When tetragonal Ni2IrPt (P4/mmm) is calculated with r2SCAN, the average atomic basin volume of nickel from Bader analysis is 9.7 Å³, the average atomic basin volume of iridium from Bader analysis is 15.6 Å³ and the average atomic basin volume of platinum from Bader analysis is 16.2 Å³.
We ran r2SCAN on tetragonal Fe4AgAl5 (P4/mmm) and found that its average atomic basin volume of iron from Bader analysis is 18.3 Å³, its average atomic basin volume of silver from Bader analysis is 20.5 Å³ and its average atomic basin volume of aluminum from Bader analysis is 7.3 Å³.
We ran r2SCAN on Rb2KRuO4 (C2) and found that its average atomic basin volume of rubidium from Bader analysis is 26.3 Å³, its average atomic basin volume of potassium from Bader analysis is 20.0 Å³, its average atomic basin volume of ruthenium from Bader analysis is 14.6 Å³ and its average atomic basin volume of oxygen from Bader analysis is 18.0 Å³.
When huntite-type YGa3(BO3)4 is calculated with r2SCAN, the average atomic basin volume of yttrium from Bader analysis is 12.7 Å³, the average atomic basin volume of gallium from Bader analysis is 6.9 Å³, the average atomic basin volume of boron from Bader analysis is 1.4 Å³ and the average atomic basin volume of oxygen from Bader analysis is 12.7 Å³.